compound & space group & method & remark & result \\
\hline
cesium titanium telluride (Cs2TiTe3) & No. 63 & r²SCAN+rVV10 & - & electron effective mass mn* (density of states) 3.0 m0; conduction band effective density of states Nc at 300 K 1.3e+20 cm^-3; CB1–CB2 separation 0.49 eV; effective mass (holes) 0.48 m0; valence-band density-of-states effective mass 1.8 m0; hole effective density of states (Nv) at 300 K 6.2e+19 cm^-3 \\
intermetallic IrPtCuAl & No. 216 & DFT (r2SCAN) & metallic, and in good metals electrons carry most of the heat & electronic thermal conductivity LσT at 300 K (Wiedemann–Franz) 140 W m-1 K-1; Pugh's ratio B/G 2.75; longitudinal sound velocity 4.86 km s⁻¹; transverse speed of sound 2.41 km s⁻¹; mean sound velocity vm 2.70 km s⁻¹; Debye temp. 339 K; theoretical minimum κL 0.95 W m-1 K-1 \\